At the HSE06 level, rhombohedral InGa4AsBi4 (R3m) shows a density of states within about 0.2 eV of the Fermi level of 0.060 states/eV per atom.